[r²SCAN] Sn2Ga7In3 (P2/m, monoclinic): ħω_p = 7.15 eV, root-mean-square Fermi velocity = 10.2 ×10⁵ m/s, ρλ = 10.3 ×10⁻¹⁶ Ω m², minimum plasma frequency = 6.79 eV, largest intraband plasma frequency = 7.37 eV, best-axis ρλ = 9.79 ×10⁻¹⁶ Ω m²
[r²SCAN] MnHf3Sc3Sb2 (P-62m, hexagonal): ħω_p = 1.99 eV, root-mean-square Fermi velocity = 1.92 ×10⁵ m/s, ρλ = 27.2 ×10⁻¹⁶ Ω m², minimum plasma frequency = 1.55 eV, largest intraband plasma frequency = 2.67 eV, best-axis ρλ = 16.1 ×10⁻¹⁶ Ω m²
[r²SCAN+rVV10] Y6Ge2TeSe3 (C2/m, monoclinic): ħω_p = 3.56 eV, root-mean-square Fermi velocity = 6.67 ×10⁵ m/s, ρλ = 26.7 ×10⁻¹⁶ Ω m², minimum plasma frequency = 3.05 eV, largest intraband plasma frequency = 3.88 eV, best-axis ρλ = 22.2 ×10⁻¹⁶ Ω m²
[r²SCAN] Cu3Ni2Y (P6/mmm, hexagonal): ħω_p = 4.14 eV, root-mean-square Fermi velocity = 5.15 ×10⁵ m/s, ρλ = 16.6 ×10⁻¹⁶ Ω m², minimum plasma frequency = 4.04 eV, largest intraband plasma frequency = 4.33 eV, best-axis ρλ = 14.3 ×10⁻¹⁶ Ω m²
[r²SCAN] ZnNbHf (Amm2, orthorhombic): ħω_p = 3.33 eV, root-mean-square Fermi velocity = 2.90 ×10⁵ m/s, ρλ = 14.0 ×10⁻¹⁶ Ω m², minimum plasma frequency = 2.41 eV, largest intraband plasma frequency = 4.32 eV, best-axis ρλ = 9.00 ×10⁻¹⁶ Ω m²
[r²SCAN+U] SnScNi2O6 (R3, rhombohedral): ħω_p = 1.79 eV, root-mean-square Fermi velocity = 2.70 ×10⁵ m/s, ρλ = 44.6 ×10⁻¹⁶ Ω m², minimum plasma frequency = 1.61 eV, largest intraband plasma frequency = 2.11 eV, best-axis ρλ = 34.8 ×10⁻¹⁶ Ω m²
[r²SCAN] BaZnGa3 (I-4m2): ħω_p = 4.82 eV, root-mean-square Fermi velocity = 7.78 ×10⁵ m/s, ρλ = 17.1 ×10⁻¹⁶ Ω m², minimum plasma frequency = 4.21 eV, largest intraband plasma frequency = 5.11 eV, best-axis ρλ = 15.4 ×10⁻¹⁶ Ω m²
[r²SCAN] ZrCoGe (P4/nmm): ħω_p = 2.91 eV, root-mean-square Fermi velocity = 3.43 ×10⁵ m/s, ρλ = 21.7 ×10⁻¹⁶ Ω m², minimum plasma frequency = 1.90 eV, largest intraband plasma frequency = 3.30 eV, best-axis ρλ = 17.3 ×10⁻¹⁶ Ω m²
[r²SCAN] Pt9La2Sr (R-3m, rhombohedral): ħω_p = 3.07 eV, root-mean-square Fermi velocity = 3.31 ×10⁵ m/s, ρλ = 18.8 ×10⁻¹⁶ Ω m², minimum plasma frequency = 2.19 eV, largest intraband plasma frequency = 3.43 eV, best-axis ρλ = 15.3 ×10⁻¹⁶ Ω m²
[r²SCAN] CoMnCaP2 (I-4m2, tetragonal): ħω_p = 2.91 eV, root-mean-square Fermi velocity = 4.02 ×10⁵ m/s, ρλ = 25.8 ×10⁻¹⁶ Ω m², minimum plasma frequency = 2.83 eV, largest intraband plasma frequency = 2.95 eV, best-axis ρλ = 25.3 ×10⁻¹⁶ Ω m²
[r²SCAN] BaNiRh2 (R3m): ħω_p = 3.18 eV, root-mean-square Fermi velocity = 2.85 ×10⁵ m/s, ρλ = 19.0 ×10⁻¹⁶ Ω m², minimum plasma frequency = 0.60 eV, largest intraband plasma frequency = 3.87 eV, best-axis ρλ = 12.9 ×10⁻¹⁶ Ω m²
[r²SCAN+rVV10] SnInSb (P3m1, trigonal): ħω_p = 6.23 eV, root-mean-square Fermi velocity = 11.0 ×10⁵ m/s, ρλ = 14.7 ×10⁻¹⁶ Ω m², minimum plasma frequency = 6.10 eV, largest intraband plasma frequency = 6.50 eV, best-axis ρλ = 13.8 ×10⁻¹⁶ Ω m²